formula & space group & theory & result \\
\hline
C$_2$H$_6$ClCuSe & P2$_1$/c, No. 14 & r2SCAN+rVV10 & occupation n_3p per Cl atom 5.7; band center ε_3p − E$_{VBM}$ of occupied Cl states -3.43 eV \\
AcGaPd & P$\bar{6}$m2, No. 187 & r²SCAN & occupation n_6d per Ac atom 2.0; occupied Ac 6d band center relative to the Fermi level -2.62 eV; occupation n_5f per Ac atom 0.4; occupied Ac 5f band center relative to the Fermi level -2.44 eV; occupation n_4d per Pd atom 9.2; occupied Pd 4d band center relative to the Fermi level -3.20 eV \\
Ga$_2$MnTi$_5$ & I4/mmm, No. 139 & r²SCAN & occupation n_4p per Ga atom 2.6; occupied Ga 4p band center relative to the Fermi level -2.78 eV \\
MgTe$_2$Zn & Pmn2$_1$, No. 31 & r2SCAN+rVV10 & occupation n_3d per Zn atom 10; band center ε_3d − E$_{VBM}$ of occupied Zn states -6.54 eV; occupation n_5s per Te atom 1.9; band center ε_5s − E$_{VBM}$ of occupied Te states -10.56 eV; occupation n_5p per Te atom 5.2; band center ε_5p − E$_{VBM}$ of occupied Te states -1.91 eV \\
CuLaRu & Imma, No. 74 & r²SCAN & occupation n_3d per Cu atom 9.7; occupied Cu 3d band center relative to the Fermi level -3.29 eV \\
CuNbSi & I4/mmm, No. 139 & r²SCAN & occupation n_4d per Nb atom 4.5; occupied Nb 4d band center relative to the Fermi level -2.86 eV; occupation n_3d per Cu atom 9.7; occupied Cu 3d band center relative to the Fermi level -4.18 eV; occupation n_3p per Si atom 3.0; occupied Si 3p band center relative to the Fermi level -4.31 eV \\
Cu$_4$O$_{17}$P$_4$SrTi & P42$_1$2, No. 90 & r2SCAN+U & occupation n_3d per Cu atom 9.2; band center ε_3d − E$_{VBM}$ of occupied Cu states -3.16 eV; occupation n_3d per Ti atom 2.0; band center ε_3d − E$_{VBM}$ of occupied Ti states -3.04 eV; occupation n_3p per P atom 1.0; band center ε_3p − E$_{VBM}$ of occupied P states -5.34 eV \\
Ca$_2$GaIn$_9$ & P4/mmm, No. 123 & r²SCAN & occupation n_4p per Ga atom 1.7; occupied Ga 4p band center relative to the Fermi level -3.73 eV \\
GeLa$_2$Ni$_2$Si & P$\bar{6}$m2, No. 187 & r²SCAN & occupation n_4s per Ge atom 1.4; occupied Ge 4s band center relative to the Fermi level -8.50 eV; occupation n_4p per Ge atom 3.1; occupied Ge 4p band center relative to the Fermi level -2.35 eV; occupation n_3p per Si atom 3.1; occupied Si 3p band center relative to the Fermi level -2.29 eV \\
YTa6Sn6 & P6/mmm & r²SCAN & occupation n_5p per Sn atom 2.8; occupied Sn 5p band center relative to the Fermi level -3.08 eV \\
C$_4$H$_7$N$_3$O$_3$ & P2$_1$/c, No. 14 & r2SCAN+rVV10 & occupation n_2p per C atom 2.8; band center ε_2p − E$_{VBM}$ of occupied C states -5.15 eV; occupation n_1s per H atom 0.6; band center ε_1s − E$_{VBM}$ of occupied H states -6.26 eV; occupation n_2p per O atom 4.5; band center ε_2p − E$_{VBM}$ of occupied O states -2.83 eV \\
Bi$_2$S$_3$ & C2/m, No. 12 & r2SCAN+rVV10 & occupation n_6s per Bi atom 1.9; band center ε_6s − E$_{VBM}$ of occupied Bi states -9.94 eV; occupation n_6p per Bi atom 2.2; occupation n_3p per S atom 4.6; band center ε_3p − E$_{VBM}$ of occupied S states -2.13 eV \\